DFT results

P212121 GeF2(100) on Pna21 ZnSiN2(010) / r2SCAN+rVV10 / work of separation: 1.19 J/m² / shortest distance across: 1.66 Å / interface dipole: -0.143 eV
cubic CsPbF₃(100) with a fcc Au(111) overlayer / r2SCAN+rVV10 (remark: this method failed a lab check: work of separation) / work of separation: 0.440 J/m²
R-3m Ca2PI(0001) on P63/mmc WS2(0001) / r2SCAN+rVV10 / work of separation: 0.16 J/m² / shortest distance across: 3.70 Å / interface dipole: -0.12 eV
zinc-blende BeTe(110) with a bcc Ta(110) overlayer / r2SCAN+rVV10 (remark: this method failed a lab check: work of separation) / work of separation: 2.01 J/m²
orthorhombic PbO(100) with an orthorhombic CrSBr(001) overlayer / r2SCAN+rVV10 / work of separation: 0.21 J/m² / shortest distance across: 3.67 Å / interface dipole: 0.66 eV
cubic SrMg(100) with an AlB2-type YSi₂(101̄1) overlayer, coincidence cell 3 / r2SCAN+rVV10 / work of separation: 1.43 J/m² / shortest distance across: 2.55 Å / contact potential: 0.733 eV
rhombohedral GaF₃(112̄0) with a cubic CoAl(100) overlayer, coincidence cell 2 / r2SCAN+rVV10 (remark: this method failed a lab check: work of separation) / work of separation: 2.64 J/m²
fcc Cu(111) with a CsCl-type PrHg(110) overlayer / r2SCAN+rVV10 / work of separation: 2.46 J/m² / shortest distance across: 2.61 Å / contact potential: -1.50 eV
tetragonal Sr₃Ti₂O₇(001) with a tetragonal Si₃Ge(110) [diamond structure (100)] overlayer / r2SCAN+rVV10 / work of separation: 1.46 J/m² / shortest distance across: 1.68 Å / interface dipole: 3.52 eV
cubic Rb₂SnCl₆(111) with a trigonal SrMg₂Bi₂(0001) overlayer / r2SCAN+rVV10 / work of separation: 0.616 J/m² / shortest distance across: 2.28 Å / interface dipole: -1.31 eV
Mo(110) on VC(001) (rock salt structure) / r2SCAN+rVV10 / work of separation: 4.23 J/m² / work of adhesion (at most twice the metal's surface energy): 4.23 J/m² / contact angle: 75 degrees / spacing: 1.46 Å
tetragonal Sr₂TiO₄(001) with a cubic Fe(100) overlayer / r2SCAN+rVV10 (remark: this method failed a lab check: work of separation) / work of separation: 1.27 J/m²
cubic BeSe(111)A with an orthorhombic Ag₃PS₄(010) overlayer / r2SCAN+rVV10 / work of separation: 0.67 J/m² / shortest distance across: 2.15 Å / interface dipole: 0.37 eV
rock-salt NaI(100) with a tetragonal Pd₄Se(001) overlayer / r2SCAN+rVV10 (remark: this method failed a lab check: work of separation) / work of separation: 0.90 J/m²
orthorhombic AlInN₂(110) [wurtzite (10-10)] with a trigonal NiTe₂(0001) overlayer / r2SCAN+rVV10 (remark: this method failed a lab check: work of separation) / work of separation: 0.901 J/m²
Fm-3m Pd(110) on C2/c NdB3O6(10-1) / r2SCAN+rVV10 (remark: this method failed a lab check: work of separation) / work of separation: 0.94 J/m²
pyrochlore La₂Zr₂O₇(110) with a zinc-blende BeTe(110) overlayer / r2SCAN+rVV10 / work of separation: 0.962 J/m² / shortest distance across: 1.53 Å / interface dipole: 1.97 eV
hexagonal AuSn(0001) with a bcc K(111) overlayer / r2SCAN+rVV10 / work of separation: 1.02 J/m² / shortest distance across: 3.13 Å / contact potential: -2.34 eV
F-43m BN(100) on P4/nmm SrHCl(001) / r2SCAN+rVV10 / work of separation: 0.269 J/m² / shortest distance across: 2.50 Å / interface dipole: 0.250 eV
cubic MgPd(100) with a cubic LaTe(100) overlayer, coincidence cell 3 / r2SCAN+rVV10 / work of separation: 1.97 J/m² / shortest distance across: 2.85 Å / contact potential: -1.49 eV
tetragonal InGaP₂(100) [zincblende (110)] with a cubic PbSe(100) overlayer / r2SCAN+rVV10 / work of separation: 0.48 J/m² / shortest distance across: 2.73 Å / interface dipole: -0.51 eV
β-PbF₂(111) with a fcc Cu(111) overlayer / r2SCAN+rVV10 (remark: this method failed a lab check: work of separation) / work of separation: 0.632 J/m²
HfO₂(010) [Pbca] with a cubic TaC(100) overlayer / r2SCAN+rVV10 (remark: this method failed a lab check: work of separation) / work of separation: 1.89 J/m²
Pbca ZnSb(001) on Pmn21 Cu2CdSiS4(010) / r2SCAN+rVV10 / work of separation: 0.59 J/m² / shortest distance across: 2.51 Å / interface dipole: 0.18 eV
rhombohedral LaAlO₃(011̄2) with a tetragonal ZrO₂(100) overlayer / r2SCAN+rVV10 / work of separation: 1.86 J/m² / shortest distance across: 1.98 Å / interface dipole: 1.52 eV
R-3c Al2O3(0001) on P-3m1 MgO2H2(0001) / r2SCAN+rVV10 / work of separation: 1.21 J/m² / shortest distance across: 1.69 Å / interface dipole: 3.96 eV
Fm-3m PrH2(111) on F-43m GaSb(110) / r2SCAN+rVV10 (remark: this method failed a lab check: work of separation) / work of separation: 1.17 J/m²
scheelite-type CaZnF₄(101) with a trigonal Pr₂O₂Se(011̄1) overlayer / r2SCAN+rVV10 / work of separation: 1.00 J/m² / shortest distance across: 1.89 Å / interface dipole: -0.37 eV
Fm-3m MgS(100) on Fm-3m LaN(100), fit 2 / r2SCAN+rVV10 / work of separation: 0.553 J/m² / shortest distance across: 2.13 Å / interface dipole: 1.06 eV
cubic ZrO₂(111) with a rhombohedral Ba₃As₂O₈(0001) overlayer / r2SCAN+rVV10 / work of separation: 0.330 J/m² / shortest distance across: 2.92 Å / interface dipole: -0.343 eV
GaSe(0001) [P6₃/mmc] with a hexagonal MoSe₂(0001) overlayer / r2SCAN+rVV10 / work of separation: 0.260 J/m² / shortest distance across: 3.64 Å / interface dipole: 0.0411 eV
cubic SiGe(110) with a hexagonal ScB₂(101̄1) overlayer / r2SCAN+rVV10 (remark: this method failed a lab check: work of separation) / work of separation: 2.37 J/m²